Simulation summary

formula  symmetry  method  remark  result
CsNaPuO3 (cesium sodium plutonium oxide)  #11  r²SCAN  -  unit cell volume 241.2 Å³; number of atoms in the cell 12
Gd2CN2O2  #164  PET-OMat-S (machine-learned potential)  -  unit cell volume 103.7 Å³; number of atoms in the cell 7
Y4BiTe2S  Imma  r²SCAN  -  unit cell volume (32 atoms) 898.2 Å³
SnPb2Si3Ge6  #157  MACE-MPA-0+D3(BJ) (machine-learned potential)  -  unit cell volume 303.5 Å³; number of formula units Z 1
Ga2TeSe  #127  PET-MAD-S 1.6 (machine-learned potential)  -  unit cell volume 425.0 Å³; number of formula units Z 4
intermetallic PdAu  #221  r²SCAN  -  unit cell volume 32.57 Å³; number of formula units Z 1; volume per atom 16.28 Å³
FeReS4 (iron rhenium sulfide)  #10  PET-OMat-S (machine-learned potential)  -  unit cell volume 90.25 Å³; number of formula units Z 1; volume per atom 15.04 Å³
CdHgTe2 (cadmium mercury telluride)  #156  Stillinger-Weber (force field)  -  unit cell volume 135.3 Å³; number of formula units Z 1
Ti2TaSi6 (titanium tantalum silicide)  #21  r²SCAN  -  unit cell volume 254.0 Å³; number of formula units Z 2
GaBO3  C2/c  PBE  -  unit cell volume (Z = 8) 335.2 Å³
LiGaS2 (lithium gallium sulfide)  #122  r²SCAN  doubtful: two programs disagree under PBEsol  unit cell volume 319.6 Å³; number of formula units Z 4
PbSnS2 (lead tin sulfide)  #160  r2SCAN+rVV10  -  unit cell volume (hexagonal axes, Z = 3) 303.2 Å³; volume per atom 25.27 Å³
intermetallic LiCdSn  #194  PET-OMAD-S (machine-learned potential)  -  unit cell volume 130.5 Å³; number of formula units Z 2
Pb3Sb4O13  #160  r²SCAN  -  unit cell volume (hexagonal axes) 864.0 Å³; number of formula units Z 3; volume per atom 14.40 Å³
K2SrMn2F8 (potassium strontium manganese fluoride)  #166  PBE+U  -  unit cell volume (hexagonal axes) 732.8 Å³; number of atoms in the cell 39; volume per atom 18.79 Å³
Ti3Te2 (titanium telluride)  #139  r2SCAN+rVV10  -  unit cell volume 220.5 Å³; number of atoms in the cell 10
ordered Sn0.5Ge0.5P  #122  LDA  -  unit cell volume 339.1 Å³; number of atoms in the cell 16
GeSi7  #156  GFN1-xTB (tight binding)  -  unit cell volume 178.2 Å³; number of formula units Z 1
WTiO4 (tungsten titanium oxide)  #65  PET-OMAD-S (machine-learned potential)  -  unit cell volume 128.8 Å³; number of atoms in the cell 12
C14 MgCo2  P63/mmc  r²SCAN  -  unit cell volume (12 atoms) 158.4 Å³
YbMnSb2 (ytterbium manganese antimonide)  #129  r²SCAN  -  unit cell volume 198.2 Å³; number of atoms in the cell 8
Cu2SnSeS2  #9  SOGGA  -  unit cell volume 487.6 Å³; number of formula units Z 4
Sc3Zn3Ga2  Cmcm  r²SCAN  -  unit cell volume (32 atoms) 574.7 Å³
SrBr2·2H2O  C2/c  r2SCAN+rVV10  -  unit cell volume (36 atoms) 521.3 Å³
CrWF6  R3  r2SCAN+U  -  unit cell volume (hexagonal axes, Z = 3) 337.9 Å³
intermetallic Be5Zr  #191  rSCAN  -  unit cell volume 62.16 Å³; number of formula units Z 1
intermetallic Co4Ag3In3Sn2  #160  r²SCAN  not the ground state; doubtful: the cell isn't fully relaxed  unit cell volume (hexagonal axes) 688.4 Å³; number of atoms in the cell 36
Ta5MoPt2  P-4m2  EAM (force field)  -  unit cell volume 141.4 Å³; number of atoms in the cell 8
SnF4 (tin fluoride)  #217  PET-OMat-S+D3(BJ) (machine-learned potential)  -  unit cell volume (Z = 2) 146.7 Å³; volume per atom 14.67 Å³
intermetallic Li5TlIn  #160  PET-OMat-S (machine-learned potential)  -  unit cell volume (hexagonal axes, Z = 3) 392.1 Å³; volume per atom 18.67 Å³
Li2HgPbTe4 (lithium mercury lead telluride)  #121  PBEsol  -  unit cell volume (16 atoms) 521.2 Å³
V2NbGe2 (vanadium niobium germanide)  #127  r2SCAN+SOC  -  unit cell volume 148.8 Å³; number of formula units Z 2